Simulation summary

When GeIrNd [#62] is calculated with r2SCAN, the second-order elastic constant C44 is 61.6 GPa, the second-order elastic constant C55 is 39.8 GPa and the second-order elastic constant C66 is 35.5 GPa.

We ran r2SCAN on Ca3Li4N6Si2 [#12] and found that its second-order elastic constant C11 is 197 GPa, its second-order elastic constant C12 is 74.8 GPa, its second-order elastic constant C13 is 60.9 GPa, its second-order elastic constant C22 is 189 GPa, its second-order elastic constant C23 is 47.7 GPa and its second-order elastic constant C33 is 215 GPa.

When As2SO6 [P21212] is calculated with r²SCAN+rVV10, the second-order elastic constant C11 is 65.6 GPa, the second-order elastic constant C12 is 35.6 GPa, the second-order elastic constant C13 is 6.2 GPa, the second-order elastic constant C22 is 54.7 GPa, the second-order elastic constant C23 is 17.1 GPa and the second-order elastic constant C33 is 38.1 GPa.

We ran r2SCAN on CTeY2 [#194] and found that its second-order elastic constant C11 is 163 GPa, its second-order elastic constant C12 is 52.5 GPa, its second-order elastic constant C13 is 52.3 GPa, its second-order elastic constant C33 is 186 GPa and its second-order elastic constant C44 is 66.9 GPa.